YMo5 (P21/c); r²SCAN; unit cell volume 1306 Å³; number of atoms in the cell 72
UK$_2$Cs$_3$O$_6$ (C2/m); r²SCAN; conventional cell volume 509.3 Å³; number of formula units Z 2
CrGeNbO$_6$ (P4$_2$nm); r2SCAN+U; volume of the unit cell (18 atoms) 186.5 Å³
LaH$_2$I (R$\bar{3}$m); vdW-DF-cx; unit-cell volume (hexagonal axes, Z = 6) 488.4 Å³